First-principles data

With DFT-r2SCAN, we obtain for Co1 Ga4 Sc2 Zn1 in Amm2 a volume of the conventional unit cell of 254.3 Å³, a number of formula units Z of 2 and a volume per atom of 15.89 Å³.

With PET-OMat-S (machine-learned potential), we obtain for FeNiB2 in Imma a unit cell volume of 127.0 Å³, a number of formula units Z of 4 and a volume per atom of 7.939 Å³.

Calculations on BaZn2AlGe in Fmm2 with DFT-PBEsol yield a unit-cell volume (20 atoms) of 425.1 Å³.

With DFT-r2SCAN, we obtain for Hf4AlC2N in P63mc a cell volume V (16 atoms) of 227.2 Å³.